{"formula": "tetragonal Pd5CoAs", "sg": "No. 123", "xc": "r²SCAN", "average volume of cobalt atoms by Bader partitioning [Å³]": 11.4, "average volume of palladium atoms by Bader partitioning [Å³]": 16.3, "average volume of arsenic atoms by Bader partitioning [Å³]": 14.1}
{"formula": "monoclinic CsPbB3F12", "sg": "No. 8", "xc": "r²SCAN", "average volume of cesium atoms by Bader partitioning [Å³]": 39.0, "average volume of lead atoms by Bader partitioning [Å³]": 19.8, "average volume of boron atoms by Bader partitioning [Å³]": 1.0, "average volume of fluorine atoms by Bader partitioning [Å³]": 15.5}
{"formula": "TiCrMnIr", "sg": "F-43m", "xc": "r²SCAN", "average volume of titanium atoms by Bader partitioning [Å³]": 9.5, "average volume of chromium atoms by Bader partitioning [Å³]": 12.7, "average volume of manganese atoms by Bader partitioning [Å³]": 11.5, "average volume of iridium atoms by Bader partitioning [Å³]": 23.5}
{"formula": "tetragonal SnMgTm", "sg": "No. 139", "xc": "r²SCAN", "average volume of thulium atoms by Bader partitioning [Å³]": 18.7, "average volume of magnesium atoms by Bader partitioning [Å³]": 9.8, "average volume of tin atoms by Bader partitioning [Å³]": 44.9}
{"formula": "K2PbUTe4", "sg": "P2/m", "xc": "r2SCAN+rVV10", "average volume of potassium atoms by Bader partitioning [Å³]": 22.7, "average volume of lead atoms by Bader partitioning [Å³]": 27.7, "average volume of uranium atoms by Bader partitioning [Å³]": 23.4, "average volume of tellurium atoms by Bader partitioning [Å³]": 49.5}
{"formula": "Pd4AgAu", "sg": "P2/c", "xc": "r²SCAN", "average volume of palladium atoms by Bader partitioning [Å³]": 15.5, "average volume of silver atoms by Bader partitioning [Å³]": 15.2, "average volume of gold atoms by Bader partitioning [Å³]": 17.2}
{"formula": "triclinic PbAg2SrCl8", "sg": "No. 2", "xc": "r2SCAN+rVV10", "average volume of silver atoms by Bader partitioning [Å³]": 18.8, "average volume of strontium atoms by Bader partitioning [Å³]": 18.6, "average volume of lead atoms by Bader partitioning [Å³]": 23.4, "average volume of chlorine atoms by Bader partitioning [Å³]": 28.9}
{"formula": "orthorhombic SnCu5Ni6", "sg": "No. 65", "xc": "r²SCAN", "average volume of nickel atoms by Bader partitioning [Å³]": 11.4, "average volume of copper atoms by Bader partitioning [Å³]": 11.0, "average volume of tin atoms by Bader partitioning [Å³]": 14.8}